Crystal & Symmetry & Theory & Reflectance at a wavelength of 450 nm [%] & Reflectance at a wavelength of 550 nm [%] & Reflectance at a wavelength of 633 nm [%] & Reflectance at a wavelength of 650 nm [%] \\
\hline
Mo$_{2}$NbGe$_{6}$ & C222, orthorhombic & r²SCAN & 52 & 57 & 56 & 56 \\